Task: estimate the Boltzmann equation in r²SCAN+U, with Ca's mass set to 24.3 result for Ca2VO3 (P-3m1) (temperature: 300, grain: 20, mass of: Ca, mass: 24.3) (remark: without scattering by spins).
Answer: r2SCAN+U Boltzmann-transport lattice thermal conductivity κ_lat at 300 K, averaged over x, y and z, with the mass of one element artificially changed 28.18 W/m-K, largest eigenvalue of the κl tensor at 300 K (Peierls–Boltzmann equation, r2SCAN+U, mass of one species rescaled) 32.12 W/m-K, r2SCAN+U BTE phonon thermal conductivity κph in the direction of poorest heat conduction at 300 K, with one element's atomic mass changed 20.29 W/m-K, ratio of highest to lowest directional lattice thermal conductivity at 300 K from the Boltzmann transport equation with r2SCAN+U and a modified atomic mass for one element 1.58, isotopically pure κ_lat at 300 K (orientational average, phonon BTE, r²SCAN+U, mass substitution on one element) 29.38 W/m-K and κL along a at 300 K (r2SCAN+U BTE, one element's mass changed) 32.12 W/m-K